First-principles data

Within r²SCAN+U, cubic NiHfF6 in Fm-3m, no. 225 is found to have a V_zz(Ni) of 0.00 ×10²¹ V/m², a V_zz(Hf) of -0.011 ×10²¹ V/m², an EFG asymmetry parameter η at the Hf site of 0.00, a magnitude of C_Q(Hf) of 0.864 MHz, a Hf NQR frequency ν_NQR (highest line) of 0.185 MHz and a V_zz(F) of 8.59 ×10²¹ V/m².